r²SCAN predicts that Bi<sub>2</sub>PdAuO<sub>6</sub> [P2<sub>1</sub>/c] has a conduction-band effective mass at 6° from the a axis of 0.79 m0, an effective mass of electrons along the crystallographic b axis of 0.80 m0 and an electron effective mass m<sub>e</sub>* at 6° from the (001) normal of 4.3 m0. r2SCAN+U+rVV10 predicts that Na2Mn2Cl7 [C2/m] has an electron effective mass m<sub>e</sub>* at 5° to [10−1] of 2.8 m0, an effective mass of electrons along the crystallographic b axis of 5.3 m0 and an electron effective mass m<sub>e</sub>* at 5° to [101] of 14 m0. r2SCAN+rVV10 predicts that Ag2GeTe3 [Cmc21] has a c-axis electron effective mass of 0.068 m0, an electron effective mass along a of 0.13 m0 and an effective mass of electrons along the crystallographic b axis of 0.18 m0. r2SCAN+rVV10 gives C<sub>4</sub>H<sub>8</sub>Cl<sub>3</sub>GaO [P2<sub>1</sub>/m] an effective mass of electrons along the crystallographic b axis of 0.90 m0, a conduction-band effective mass 10° off the bc-plane normal of 1.3 m0 and an effective electron mass at 10° to the c direction of 2.0 m0. r2SCAN+U+rVV10 predicts that PdCrBr<sub>6</sub> [C2/m] has an effective electron mass at 10° to the c direction of 2.9 m0 and a conduction-band effective mass 10° off the bc-plane normal of 11 m0. r2SCAN+U+rVV10 gives Rb<sub>2</sub>VCl<sub>4</sub> [I4/mmm] a m<sub>e</sub>* (∥ ab) of 0.95 m0. r²SCAN predicts that Cs<sub>4</sub>TeO<sub>5</sub> [I4] has a m<sub>e</sub>* (∥ ab) of 0.55 m0 and a c-axis electron effective mass of 0.57 m0. r²SCAN predicts that NaCaTiTaO<sub>6</sub> [Pc] has an electron effective mass perpendicular to the ab plane of 0.54 m0, an effective mass of electrons along the crystallographic b axis of 1.2 m0 and an electron effective mass along a of 1.2 m0.